Ca2LuNi7P3 [I-4m2] | PBEsol | volume of the unit cell: 369.7 Å³ | number of formula units Z: 2
Al4PAs2Sb [Cm] | r2SCAN | unit cell volume: 380.4 Å³ | number of formula units Z: 2